{"formula": "La3BiO4Se3", "sg": "Amm2", "xc": "DFT-r2SCAN", "mean Bader basin volume (La) [Å³]": 20.0, "mean Bader basin volume (Bi) [Å³]": 19.1, "mean Bader basin volume (O) [Å³]": 14.3, "mean Bader basin volume (Se) [Å³]": 31.0}
{"formula": "Ga2MoWO8F2", "sg": "P-4m2", "xc": "DFT-PBEsol", "lowest optical phonon at the zone centre (negative if imaginary) [cm⁻¹]": -68.09}
{"formula": "Sc4SiS2", "sg": "Cmc21", "xc": "DFT-r2SCAN", "density [g/cm³]": 3.33, "energy above competing phases [meV/atom]": 32, "cohesive energy [eV/atom]": 5.30, "states at Fermi level [per eV per atom]": 0.66}
{"formula": "NaAmTiO4", "sg": "P21/m", "xc": "DFT-HSE06", "calculated band gap [eV]": 1.82}
{"formula": "potassium tetrachlorocobaltate", "sg": "P21/c", "xc": "r2SCAN+U+rVV10", "remark": "Some of its fitted couplings may be false, so none of these values can be relied on", "Curie Weiss temperature [K]": -0.57}
{"formula": "Rh2PdIn4", "sg": "I4/mmm", "xc": "DFT-r2SCAN", "bulk modulus [GPa]": 132}
{"formula": "Ta2Nb", "sg": "I4/mmm", "case": "(100) surface, 8.2 Å film", "xc": "DFT-r2SCAN", "density of states within about 0.2 eV of the Fermi level [states/eV per atom]": 0.823}
{"formula": "SrCa2Pd7Pt2", "sg": "R-3m", "xc": "DFT-r2SCAN", "resistivity times mean free path along worst axis [×10⁻¹⁶ Ω m²]": 20.8}